First-principles data

Within r²SCAN+rVV10, Fm-3m Au(110) on R-3m KYS2(10-14) (remark: this method failed a lab check: work of separation) is found to have a work of interfacial separation of 1.10 J/m^2.

Within DFT (LDA), La2YBiTe2 [Imm2] (-2.4% uniaxial strain along [001]) is found to have a calculated E<sub>gap</sub> of 0.0 eV.

Within r²SCAN+rVV10, melt-quenched amorphous B<sub>0.5</sub>Y<sub>0.32</sub>Al<sub>0.18</sub>O<sub>1.5</sub> (remark: a learned potential made the glass) is found to have a mass density (ρ) of 3.53 g/cm³.

Mo<sub>4</sub>IrRhCo<sub>2</sub> [P4/nmm] (superlattice, 2/2 stacking) was studied in DFT-HSE06, where its ΔH<sub>f</sub> equals 0.1 eV atom⁻¹.

Within PET-OMat-S (machine-learned potential), MgZrCo [Cmcm] (remark: without LO-TO splitting) is found to have a top zone-centre optical mode of 271 1/cm.

Within DFT-r2SCAN, TaRuRhIn [F-43m] is found to have a calculated density of 12.9 g/cm³.

AlPSe4 [P-42c] was studied in r²SCAN+rVV10 (remark: without LO-TO splitting), where its top zone-centre optical mode equals 480 1/cm.

Within r²SCAN+rVV10 with HSE06 band edges, a missing sulfur atom (v<sub>S</sub>) in Janus SnSeS (under the most favorable growth conditions for the defect) (remark: further charges may be stable) is found to have a defect formation energy ΔH<sub>D</sub>,q (q = +2, E<sub>F</sub> = E<sub>V</sub>) of -0.26 eV, a defect formation energy ΔH<sub>D</sub>,q (q = +1, E<sub>F</sub> = E<sub>V</sub>) of 0.56 eV and a defect formation energy ΔH<sub>D</sub>,q (q = 0, E<sub>F</sub> = E<sub>V</sub>) of 1.43 eV.